Calculated properties

At the PBEsol level, tetragonal NaBaCdAs (No. 129) shows a unit cell volume of 230.1 Å³ and a number of formula units Z of 2.
According to r²SCAN, orthorhombic KY2CuS4 (No. 63) has a conventional cell volume of 727.7 Å³ and a number of atoms in the cell of 32.
According to optB86b-vdW, trigonal CaZnO2 (No. 152) has a unit-cell volume of 167.0 Å³, a number of atoms in the cell of 12 and a volume per atom of 13.92 Å³.
At the r²SCAN level, trigonal Ni2Al2Ge (No. 156) shows a unit cell volume (Z = 1) of 67.15 Å³.